First-principles data

Compound & Symmetry & Method & Result \\
\hline
Zn₃As₂ (zinc arsenide) & R3̄, no. 148 & r2SCAN & cell volume V (hexagonal axes) 1213 Å³; number of atoms in the cell 60 \\
Al₂B₂N₃P & Cm, no. 8 & LDA & unit cell volume (Z = 2) 167.9 Å³ \\
HoAl₂Si₂ & P3̄m1, no. 164 & r2SCAN & cell volume 98.70 Å³; number of formula units Z 1; volume per atom 19.74 Å³ \\
Nd₂BiN & P4/nmm, no. 129 & r2SCAN+rVV10 & unit cell volume 207.0 Å³; number of formula units Z 2 \\